Calculated properties

| crystal | space group | system | method | superconducting temperature by isotropic Eliashberg theory [K] |
|---|---|---|---|---|
| Tc5W2Ge2 | I4mm, tetragonal | - | isotropic Eliashberg theory in r2SCAN | 3.5 |
| Mo4TaTiSc4C10 | R3m, rhombohedral | - | isotropic Eliashberg theory in r2SCAN | 37.6 |
| AlScY2N | P4/mmm, tetragonal | spin-orbit: if heavy | isotropic Eliashberg theory in r2SCAN | 0.0 |